Simulation summary

KGaAs$_{2}$O$_{7}$ [#2] | r²SCAN+SOC | SOC-induced valence-band spin splitting 0.00 meV | α (VB spin splitting) 0.00 eV Å | spin splitting of the conduction band 0.00 meV | conduction band spin splitting parameter α$_{c}$ 0.00 eV Å